DFT results

PdRb₂Br₃Cl in Amm2 by r2SCAN+rVV10 => electron effective mass 0.94 m_e
BiSn₂AgNi₃ in Cm by TPSS => computed VBM–CBM gap 0.00 eV
Ni₄TiZr₂Sb₄ in Pm by r2SCAN => bulk resistivity times mean free path along the axis where the product is largest 223 ×10⁻¹⁶ Ω m²
Pd₄Ti₂ZrSb₄ in I4̄2m by r2SCAN => B0 114 GPa
MgBaSe₂ in Cmcm, conduction electrons by HSE06+SOC => thermopower S with 1e+18 carriers/cm³ at 300 K -392 μV/K, thermopower S with 1e+19 carriers/cm³ at 300 K -203 μV/K, thermopower S with 1e+20 carriers/cm³ at 300 K -64 μV/K
ordered Ga₀.₄Sc₀.₄Al₀.₂N in R3m by DD-r2SCANH => computed Eg^dir 2.671 eV
La₄B₃C₄ in P2/m by r2SCAN => Bader volume averaged over La sites 21.2 Å^3, Bader volume averaged over B sites 9.0 Å^3, Bader volume averaged over C sites 19.1 Å^3
crystalline Os3Ti on amorphous Al2O3 with 4.5 O/nm² between them by r2SCAN (remark: a learned potential made the glass; this method failed its lab check) => effective workfunction Φ_eff 4.797 eV
Fe2ScCl8 in Cm by r2SCAN+U+rVV10 => width of the fully spin-polarized energy window below the VBM 0.49 eV, energy of the other spin channel's band edge above the conduction band minimum 1.74 eV
FeH2Cl2 in Cccm by r2SCAN+U+rVV10 => Bader volume averaged over Fe sites 13.4 Å^3, Bader volume averaged over H sites 9.0 Å^3, Bader volume averaged over Cl sites 31.4 Å^3
Ag₂Yb in Imma by r2SCAN => shear modulus of elasticity 19.7 GPa, tensile modulus 53.6 GPa, ν 0.36, mass per unit volume 9.67 g/cc, bulk modulus 61.6 GPa, Ranganathan–Ostoja-Starzewski anisotropy index 0.54
Cu₆GeWS₈ in F4̄3m by r2SCAN => mass per unit volume 4.91 g/cc, E_hull (compound itself excluded from the hull) 5 meV per atom, atomization energy per atom 4.16 eV atom⁻¹; vs expt.: Cu6GeWS8 (catamarcaite, hexagonal, P63mc): density 4.892 g/cm³ (calculated from X-ray cell)
Ga₄P₃N in P6₃mc by r2SCAN => mass per unit volume 4.525 g/cc, average nearest-neighbor distance ⟨dNN⟩ 2.118 Å, unit-cell edge length a 7.355 Å, c-axis lattice parameter 6.045 Å, average nearest-neighbor distance around N (CN = 4) 2.005 Å, average nearest-neighbor distance around P (CN = 4) 2.351 Å
Al₃BC in P3m1 by r2SCAN => mass per unit volume 2.80 g/cc, E_hull (compound itself excluded from the hull) 263 meV per atom, atomization energy per atom 4.85 eV atom⁻¹, density of states at the Fermi energy 0.07 per eV per atom
Mo₈Cu in I4/mmm, +1% uniaxial strain along [110] by LDA => electronic density of states near the Fermi level (within about 0.2 eV) 0.795 states/eV per atom
AuHf₄C₂As in P6̄m2 by r2SCAN => mean atoms-in-molecules (AIM) charge on Hf 1.83 e, mean atoms-in-molecules (AIM) charge on Au -1.45 e, mean atoms-in-molecules (AIM) charge on C -2.23 e, mean atoms-in-molecules (AIM) charge on As -1.43 e